DFT-r2SCAN run on MoRu3 (P-6m2) finished: phonon energy below which half of the resistivity at 77 K lies = 18 meV
DFT-r2SCAN run on CrB-type CaSi (Cmcm, no. 63) finished: phonon energy below which half of the resistivity at 77 K lies = 22 meV
DFT-r2SCAN run on BaAl2Si2 (Cmcm, no. 63) finished: phonon energy below which half of the resistivity at 77 K lies = 9.7 meV
DFT-r2SCAN run on La3MgO (Pm-3m, no. 221) finished: phonon energy below which half of the resistivity at 77 K lies = 10 meV